DFT results

Q: What does r2SCAN+rVV10 shifted to the HSE06 gap give for CsScPo2 [P63/mmc]?
A: The calculated absorption onset energy minus bandgap is 0.52 eV, the direct absorption edge (α = 10 μm⁻¹) is 1.95 eV, the linear absorption coefficient (direct transitions, 589 nm) is 15 per μm and the limiting efficiency of a 0.5-micrometre-thick solar cell based on the direct absorption spectrum is 17.2 %.

Q: What does r2SCAN+rVV10 shifted to the HSE06 gap give for monoclinic K$_{2}$Np$_{2}$VS$_{6}$ [C2/m, #12]?
A: The calculated absorption onset energy minus bandgap is 0.05 eV, the direct absorption edge (α = 10 μm⁻¹) is 2.15 eV, the linear absorption coefficient (direct transitions, 589 nm) is 9.2 per μm and the limiting efficiency of a 0.5-micrometre-thick solar cell based on the direct absorption spectrum is 30.5 %.

Q: What does r2SCAN shifted to the HSE06 gap give for rhombohedral Zn$_{2}$In$_{2}$O$_{5}$ [R3m, #160]?
A: The calculated absorption onset energy minus bandgap is 0.11 eV, the direct absorption edge (α = 10 μm⁻¹) is 3.41 eV, the linear absorption coefficient (direct transitions, 589 nm) is 0.00 per μm and the limiting efficiency of a 0.5-micrometre-thick solar cell based on the direct absorption spectrum is 10.9 %.

Task: estimate the r2SCAN shifted to the HSE06 gap with spin–orbit coupling result for rhombohedral Cs$_{4}$BeBi$_{2}$ [R$\bar{3}$m, #166].
Answer: calculated absorption onset energy minus bandgap 0.50 eV, direct absorption edge (α = 10 μm⁻¹) 2.10 eV, linear absorption coefficient (direct transitions, 589 nm) 10 per μm and limiting efficiency of a 0.5-micrometre-thick solar cell based on the direct absorption spectrum 20.4 %

Q: What does r2SCAN shifted to the HSE06 gap give for monoclinic MnGeOTe [P2$_{1}$/m, #11]?
A: The calculated absorption onset energy minus bandgap is 0.72 eV, the direct absorption edge (α = 10 μm⁻¹) is 2.25 eV, the linear absorption coefficient (direct transitions, 589 nm) is 4.8 per μm and the limiting efficiency of a 0.5-micrometre-thick solar cell based on the direct absorption spectrum is 13.3 %.

Task: estimate the r2SCAN shifted to the HSE06 gap result for ZnGa2Se3S [P1].
Answer: calculated absorption onset energy minus bandgap 0.04 eV, direct absorption edge (α = 10 μm⁻¹) 3.57 eV, linear absorption coefficient (direct transitions, 589 nm) 0.00 per μm and limiting efficiency of a 0.5-micrometre-thick solar cell based on the direct absorption spectrum 7.8 %

Task: estimate the r2SCAN+U shifted to the HSE06 gap result for triclinic SrMoF$_{6}$ [P$\bar{1}$, #2].
Answer: calculated absorption onset energy minus bandgap 2.19 eV, direct absorption edge (α = 10 μm⁻¹) 5.88 eV, linear absorption coefficient (direct transitions, 589 nm) 0.00 per μm and limiting efficiency of a 0.5-micrometre-thick solar cell based on the direct absorption spectrum 0.3 %

Task: estimate the r2SCAN+rVV10 shifted to the HSE06 gap result for monoclinic RbFeTe$_{2}$ [C2/c, #15].
Answer: calculated absorption onset energy minus bandgap 0.17 eV, direct absorption edge (α = 10 μm⁻¹) 1.81 eV, linear absorption coefficient (direct transitions, 589 nm) 36 per μm and limiting efficiency of a 0.5-micrometre-thick solar cell based on the direct absorption spectrum 26.9 %

Task: estimate the r2SCAN+U shifted to the HSE06 gap result for triclinic Mn$_{2}$(CO$_{3}$)$_{3}$ [P1, #1].
Answer: calculated absorption onset energy minus bandgap 0.03 eV, direct absorption edge (α = 10 μm⁻¹) 2.45 eV, linear absorption coefficient (direct transitions, 589 nm) 0.00 per μm and limiting efficiency of a 0.5-micrometre-thick solar cell based on the direct absorption spectrum 14.0 %

Task: estimate the r2SCAN+rVV10 shifted to the HSE06 gap result for KBa3US6 (potassium barium uranium sulfide) [R-3c].
Answer: calculated absorption onset energy minus bandgap 0.49 eV, direct absorption edge (α = 10 μm⁻¹) 3.49 eV, linear absorption coefficient (direct transitions, 589 nm) 0.00 per μm and limiting efficiency of a 0.5-micrometre-thick solar cell based on the direct absorption spectrum 2.4 %

Q: What does r2SCAN shifted to the HSE06 gap give for orthorhombic NaIn$_{3}$S$_{5}$ [Pbam, #55]?
A: The calculated absorption onset energy minus bandgap is 0.36 eV, the direct absorption edge (α = 10 μm⁻¹) is 3.19 eV, the linear absorption coefficient (direct transitions, 589 nm) is 0.00 per μm and the limiting efficiency of a 0.5-micrometre-thick solar cell based on the direct absorption spectrum is 10.5 %.

Q: What does r2SCAN+U shifted to the HSE06 gap give for monoclinic Ca$_{2}$NpMoO$_{6}$ [P2$_{1}$/c, #14]?
A: The calculated absorption onset energy minus bandgap is 0.12 eV, the direct absorption edge (α = 10 μm⁻¹) is 2.05 eV, the linear absorption coefficient (direct transitions, 589 nm) is 18 per μm and the limiting efficiency of a 0.5-micrometre-thick solar cell based on the direct absorption spectrum is 25.2 %.

Task: estimate the r2SCAN shifted to the HSE06 gap result for monoclinic SrN [C2/m, #12].
Answer: calculated absorption onset energy minus bandgap 0.15 eV, direct absorption edge (α = 10 μm⁻¹) 1.25 eV, linear absorption coefficient (direct transitions, 589 nm) 18 per μm and limiting efficiency of a 0.5-micrometre-thick solar cell based on the direct absorption spectrum 27.1 %

Q: What does r2SCAN+U shifted to the HSE06 gap give for orthorhombic Ba$_{4}$MnRuO$_{8}$ [Cmmm, #65]?
A: The calculated absorption onset energy minus bandgap is 0.12 eV, the direct absorption edge (α = 10 μm⁻¹) is 2.79 eV, the linear absorption coefficient (direct transitions, 589 nm) is 1.1 per μm and the limiting efficiency of a 0.5-micrometre-thick solar cell based on the direct absorption spectrum is 15.4 %.

Q: What does r2SCAN+rVV10 shifted to the HSE06 gap give for monoclinic NaNpCl$_{6}$ [C2/m, #12]?
A: The calculated absorption onset energy minus bandgap is 0.11 eV, the direct absorption edge (α = 10 μm⁻¹) is 3.31 eV, the linear absorption coefficient (direct transitions, 589 nm) is 0.00 per μm and the limiting efficiency of a 0.5-micrometre-thick solar cell based on the direct absorption spectrum is 8.6 %.

Q: What does r2SCAN shifted to the HSE06 gap give for FrBiO3 [R-3]?
A: The calculated absorption onset energy minus bandgap is 0.32 eV, the direct absorption edge (α = 10 μm⁻¹) is 3.03 eV, the linear absorption coefficient (direct transitions, 589 nm) is 0.00 per μm and the limiting efficiency of a 0.5-micrometre-thick solar cell based on the direct absorption spectrum is 9.3 %.

Q: What does r2SCAN shifted to the HSE06 gap give for LaPuN3 [P-1]?
A: The calculated absorption onset energy minus bandgap is 0.18 eV, the direct absorption edge (α = 10 μm⁻¹) is 2.10 eV, the linear absorption coefficient (direct transitions, 589 nm) is 10 per μm and the limiting efficiency of a 0.5-micrometre-thick solar cell based on the direct absorption spectrum is 24.9 %.

Q: What does r2SCAN shifted to the HSE06 gap give for monoclinic Ag$_{6}$Ge$_{2}$O$_{7}$ [P2$_{1}$, #4]?
A: The calculated absorption onset energy minus bandgap is 0.62 eV, the direct absorption edge (α = 10 μm⁻¹) is 2.83 eV, the linear absorption coefficient (direct transitions, 589 nm) is 2.6 per μm and the limiting efficiency of a 0.5-micrometre-thick solar cell based on the direct absorption spectrum is 17.9 %.

Task: estimate the r2SCAN+rVV10 shifted to the HSE06 gap result for orthorhombic InSbTe$_{3}$ [Pnma, #62].
Answer: calculated absorption onset energy minus bandgap 0.31 eV, direct absorption edge (α = 10 μm⁻¹) 1.63 eV, linear absorption coefficient (direct transitions, 589 nm) 26 per μm and limiting efficiency of a 0.5-micrometre-thick solar cell based on the direct absorption spectrum 21.8 %

Task: estimate the r2SCAN+U+rVV10 shifted to the HSE06 gap result for triclinic RbZn$_{2}$MnCl$_{8}$ [P$\bar{1}$, #2].
Answer: calculated absorption onset energy minus bandgap 0.10 eV, direct absorption edge (α = 10 μm⁻¹) 1.39 eV, linear absorption coefficient (direct transitions, 589 nm) 4.5 per μm and limiting efficiency of a 0.5-micrometre-thick solar cell based on the direct absorption spectrum 29.4 %

Q: What does r2SCAN+rVV10 shifted to the HSE06 gap give for trigonal Rb$_{3}$AgHg$_{2}$Cl$_{8}$ [P$\bar{3}$m1, #164]?
A: The calculated absorption onset energy minus bandgap is 0.33 eV, the direct absorption edge (α = 10 μm⁻¹) is 3.59 eV, the linear absorption coefficient (direct transitions, 589 nm) is 0.00 per μm and the limiting efficiency of a 0.5-micrometre-thick solar cell based on the direct absorption spectrum is 5.2 %.

Task: estimate the r2SCAN+U shifted to the HSE06 gap result for monoclinic Li$_{4}$CrGeO$_{6}$ [C2, #5].
Answer: calculated absorption onset energy minus bandgap 0.10 eV, direct absorption edge (α = 10 μm⁻¹) 2.93 eV, linear absorption coefficient (direct transitions, 589 nm) 0.00 per μm and limiting efficiency of a 0.5-micrometre-thick solar cell based on the direct absorption spectrum 10.5 %

Task: estimate the r2SCAN+U+rVV10 shifted to the HSE06 gap result for monoclinic CsTiSnBr$_{6}$ [C2, #5].
Answer: calculated absorption onset energy minus bandgap 0.01 eV, direct absorption edge (α = 10 μm⁻¹) 3.50 eV, linear absorption coefficient (direct transitions, 589 nm) 0.00 per μm and limiting efficiency of a 0.5-micrometre-thick solar cell based on the direct absorption spectrum 11.4 %

Q: What does r2SCAN+rVV10 shifted to the HSE06 gap give for monoclinic Cs$_{2}$La$_{2}$PaS$_{6}$ [C2/m, #12]?
A: The calculated absorption onset energy minus bandgap is 0.05 eV, the direct absorption edge (α = 10 μm⁻¹) is 2.17 eV, the linear absorption coefficient (direct transitions, 589 nm) is 4.7 per μm and the limiting efficiency of a 0.5-micrometre-thick solar cell based on the direct absorption spectrum is 17.6 %.

Task: estimate the r2SCAN shifted to the HSE06 gap result for rhombohedral Np$_{3}$CmO$_{8}$ [R$\bar{3}$m, #166].
Answer: calculated absorption onset energy minus bandgap 0.06 eV, direct absorption edge (α = 10 μm⁻¹) 1.72 eV, linear absorption coefficient (direct transitions, 589 nm) 30 per μm and limiting efficiency of a 0.5-micrometre-thick solar cell based on the direct absorption spectrum 27.8 %

Q: What does r2SCAN shifted to the HSE06 gap give for tetragonal Sr$_{2}$Pb$_{2}$GdCu$_{3}$O$_{8}$ [P4/mmm, #123]?
A: The calculated absorption onset energy minus bandgap is 0.03 eV, the direct absorption edge (α = 10 μm⁻¹) is 2.92 eV, the linear absorption coefficient (direct transitions, 589 nm) is 0.00 per μm and the limiting efficiency of a 0.5-micrometre-thick solar cell based on the direct absorption spectrum is 15.1 %.

Task: estimate the r2SCAN+rVV10 shifted to the HSE06 gap result for triclinic (C$_{6}$H$_{4}$O$_{2}$)(C$_{6}$I$_{2}$F$_{4}$) [P$\bar{1}$, #2].
Answer: calculated absorption onset energy minus bandgap 0.16 eV, direct absorption edge (α = 10 μm⁻¹) 3.95 eV and limiting efficiency of a 0.5-micrometre-thick solar cell based on the direct absorption spectrum 16.4 %

Q: What does r2SCAN shifted to the HSE06 gap give for rhombohedral LiTl$_{3}$Zr$_{3}$S$_{8}$ [R$\bar{3}$m, #166]?
A: The calculated absorption onset energy minus bandgap is 0.26 eV, the direct absorption edge (α = 10 μm⁻¹) is 2.05 eV, the linear absorption coefficient (direct transitions, 589 nm) is 10 per μm and the limiting efficiency of a 0.5-micrometre-thick solar cell based on the direct absorption spectrum is 24.9 %.

Q: What does r2SCAN+U shifted to the HSE06 gap give for tetragonal Ta$_{2}$WO$_{6}$ [P4$_{2}$/mnm, #136]?
A: The calculated absorption onset energy minus bandgap is 0.54 eV and the limiting efficiency of a 0.5-micrometre-thick solar cell based on the direct absorption spectrum is 18.0 %.

Q: What does r2SCAN+rVV10 shifted to the HSE06 gap give for orthorhombic BaTb$_{2}$Te$_{4}$ [Pnma, #62] (remark: 4f levels left out)?
A: The calculated absorption onset energy minus bandgap is 0.74 eV, the direct absorption edge (α = 10 μm⁻¹) is 2.66 eV, the linear absorption coefficient (direct transitions, 589 nm) is 1.1 per μm and the limiting efficiency of a 0.5-micrometre-thick solar cell based on the direct absorption spectrum is 14.7 %.

Q: What does r2SCAN+U shifted to the HSE06 gap give for SrCr2PaO8 [I-4m2]?
A: The calculated absorption onset energy minus bandgap is 1.30 eV, the direct absorption edge (α = 10 μm⁻¹) is 3.46 eV, the linear absorption coefficient (direct transitions, 589 nm) is 0.00 per μm and the limiting efficiency of a 0.5-micrometre-thick solar cell based on the direct absorption spectrum is 1.6 %.